Calculated properties

Calculations on AgTaO₃ (R-3c) with LDA yield a unit cell volume (hexagonal axes) of 349.0 Å³ and a number of atoms in the cell of 30. With PET-OMat-S (machine-learned potential), we obtain for ZrTiNb₂N₂ (Pm) a unit cell volume (6 atoms) of 83.71 Å³.